Calculated properties

Within r²SCAN, a (111)-oriented TaRuAs surface in F-43m, No. 216 (top layer As, then Ru and, on the other side, top layer Ta, then Ru) is found to have an average surface energy of 2.11 J/m2 and a mean direction-averaged surface stress (tensile positive) of 0.7 N/m. Within r2SCAN+rVV10, a (0001)-oriented BaSrCuZn surface in R3m, No. 160 (top layer Ba, then CuZn and, on the other side, top layer Sr, then CuZn) is found to have an average surface energy of 0.31 J/m2, an E_cleav of 38.2 meV/Å² and a mean direction-averaged surface stress (tensile positive) of -0.3 N/m. The (001) surface of La2NiRhZn4 in Amm2 (ending in La over 2 Zn and Ni and, on the other side, ending in La over 2 Zn and Rh) was studied in r²SCAN, where its average surface energy equals 1.07 J/m2 and its mean direction-averaged surface stress (tensile positive) equals 1.3 N/m. Within r²SCAN, a (10-11)-oriented Hf3Nb2Ga3 surface in P6_3/mcm, No. 193 (top layer 2 Hf, then Ga and, on the other side, top layer Ga, then Nb) is found to have an average surface energy of 2.35 J/m2 and a mean direction-averaged surface stress (tensile positive) of 1.5 N/m. a (210)-oriented Sc3Rh5B2 surface in P4/mbm, No. 127 (top layer Sc, then Sc3Rh3 and, on the other side, top layer Rh2B2, then Rh) was studied in r²SCAN, where its average surface energy equals 2.26 J/m2 and its mean direction-averaged surface stress (tensile positive) equals 1.4 N/m. The (001) surface of LaRh2Bi2 in P21/m (ending in Rh over 2 Bi and, on the other side, ending in La over Bi) was studied in r²SCAN, where its average surface energy equals 0.96 J/m2 and its mean direction-averaged surface stress (tensile positive) equals 0.2 N/m. a (001)-oriented MnSnSb2O8 surface in Cmmm, No. 65 (top layer half a layer of SbO2, then SnO2 and, on the other side, top layer half a layer of SbO2, then MnO2) was studied in r²SCAN, where its average surface energy equals 1.23 J/m2 and its mean direction-averaged surface stress (tensile positive) equals 2.1 N/m. Within r²SCAN, a (0001)-oriented Ba3Al5 surface in P6_3/mmc, No. 194 (top layer Ba, then Al and, on the other side, top layer Al, then Ba) is found to have an average surface energy of 0.50 J/m2 and a mean direction-averaged surface stress (tensile positive) of -0.1 N/m. The (101) surface of MgIn2SnAs4 in I-42m (ending in half a plane of Mg over As) was studied in r2SCAN+rVV10, where its average surface energy equals 0.95 J/m2, its occupied surface-state energy referenced to the valence band top equals 0.66 eV and its mean direction-averaged surface stress (tensile positive) equals 0.3 N/m. Within r²SCAN, a (10-1)-oriented ordered CaZr0.5Ti0.5GeO5 surface in P-1, No. 2 (top layer Ca, then O and, on the other side, top layer O, then Ti) is found to have an average surface energy of 1.06 J/m2, an occupied surface-state energy referenced to the valence band top of 0.67 eV and a mean direction-averaged surface stress (tensile positive) of 0.3 N/m. Within r²SCAN, a (10-10)-oriented Hf6PtAl2 surface in P-62m, No. 189 (top layer half a layer of Hf, then Al, Hf and Hf and, on the other side, top layer half a layer of Hf, then Hf2Pt) is found to have an average surface energy of 2.09 J/m2 and a mean direction-averaged surface stress (tensile positive) of 2.2 N/m. a (0001)-oriented ordered LaCuGe0.5Si0.5 surface in P-6m2, No. 187 (top layer half a layer of La, then CuSi and, on the other side, top layer half a layer of La, then CuGe) was studied in r²SCAN, where its average surface energy equals 1.37 J/m2 and its mean direction-averaged surface stress (tensile positive) equals 0.5 N/m. Within r²SCAN, a (102)-oriented Ba4SrAu3 surface in Cc, No. 9 (top layer Au, then Ba4SrAu2 and, on the other side, top layer Ba4SrAu2, then Au) is found to have an average surface energy of 0.47 J/m2 and a mean direction-averaged surface stress (tensile positive) of 0.3 N/m. Within r²SCAN, a (10-11)-oriented Sc9Ga3O2 surface in P-3m1, No. 164 (top layer Sc6O2, then Sc3Ga3 and, on the other side, top layer Sc3Ga3, then Sc6O2) is found to have an average surface energy of 1.27 J/m2 and a mean direction-averaged surface stress (tensile positive) of 2.1 N/m.